formula	symmetry	case	method	remark	result
BaZnBiAs	I4/mmm	-	r2SCAN+rVV10	-	reflectivity for light of wavelength 450 nm 36 %; reflectivity for light of wavelength 550 nm 26 %; reflectivity for light of wavelength 633 nm 37 %; reflectivity for light of wavelength 650 nm 39 %
CsVO(PO4)	P212121	-	r2SCAN+U	-	E_above_hull 0.0 meV atom⁻¹; crystallographic density Dx 3.53 g/cm3
glassy HfBaAlOx (Hf:Ba:Al = 79:12:9)	-	-	r2SCAN+rVV10	a learned potential made the glass; this method failed its lab check; its conductivities tend to be low	thermal conductivity at 300 K from Allen-Feldman theory 0.728 W m⁻¹ K⁻¹; thermal diffusivity (300 K) 0.309 mm²/s
C14H12MnNO3	P-1	-	r2SCAN+rVV10	-	computed lowest direct bandgap 2.98 eV
ordered inverse spinel Mg₂MnO₄	-	-	r2SCAN+U	-	shortest Mn–O distance 1.87 angstrom; shortest Mg–O distance 1.96 angstrom
Ra3Cr2H12	P-3m1	-	DFT-r2SCAN	-	shortest Cr–H distance 1.72 angstrom; shortest Ra–H distance 2.76 angstrom
Sr4FeRh2O9	P321	-	r2SCAN+U	-	magnetic moment per atom 0.12 μB/atom
Mg₈ZnGa₂	C2/m	-	DFT-r2SCAN	-	elastic tensor component C11 71.2 GPa; elastic tensor component C12 28.7 GPa; elastic tensor component C13 29.2 GPa; elastic tensor component C22 90.0 GPa; elastic tensor component C23 35.5 GPa; elastic tensor component C33 74.5 GPa
ZnGeO₃ ilmenite	-	-	DFT-r2SCAN	-	phonon free energy at 50 K 72 meV atom⁻¹; phonon free energy at 100 K 71 meV atom⁻¹; phonon free energy at 200 K 63 meV atom⁻¹; phonon free energy at 298 K 49 meV atom⁻¹; phonon free energy at 600 K -30 meV atom⁻¹; phonon free energy at 1000 K -189 meV atom⁻¹
ScZr2Ge2	P4/mbm	-	DFT-r2SCAN	-	principal EFG component Vzz at the Sc site 0.58 ×10²¹ V/m²; (Vxx − Vyy)/Vzz at the Sc site 0.00; unsigned quadrupole coupling constant (QCC) of Sc 3.11 MHz; highest zero-field quadrupole resonance frequency of the Sc nuclei 0.666 MHz; principal EFG component Vzz at the Zr site 3.52 ×10²¹ V/m²; (Vxx − Vyy)/Vzz at the Zr site 0.19
Sc₅Ge₄	Pnma	-	DFT-PBEsol	-	plasma energy ħω_p along a 1.8 eV; b-axis plasma energy 1.2 eV; Drude plasma energy ħω_p in the c direction 2.1 eV
YSc₅In₄	P4/mmm	-	DFT-r2SCAN	-	compression modulus 65 GPa
zircon-type ScAsO₄	I4₁/amd	interstitial H (Hᵢ), Δμ at the growth limit of lowest defect ΔHf	r2SCAN with HSE06 band edges	further charges may be stable	defect formation energy with EF halfway between the VBM and CBM 0.82 eV
Co₂AlSi₂	P3̄m1	interstitial C (Cᵢ)	DFT (LDA)	-	C–host binding energy for a single guest atom -2.40 eV; ΔV on adding one C atom 8.8 Å^3; change in the cell's net magnetic moment due to a single carbon interstitial 0.00 μ_B
V10Si6B	P-31m	-	DFT-r2SCAN	-	principal EFG component Vzz at the Si site 3.52 ×10²¹ V/m²; (Vxx − Vyy)/Vzz at the Si site 0.96; principal EFG component Vzz at the B site -0.38 ×10²¹ V/m²; (Vxx − Vyy)/Vzz at the B site 0.00; unsigned quadrupole coupling constant (QCC) of B 0.374 MHz; highest zero-field quadrupole resonance frequency of the B nuclei 0.187 MHz
BaNbS₄	C2/c	-	DFT-HSE06	-	computed E_gap 0.00 eV